We ran SevenNet-0 (machine-learned potential) on α-Sr2VO4 (I4/mmm) and found that its unit cell volume is 191.4 Å³ and its number of formula units Z is 2.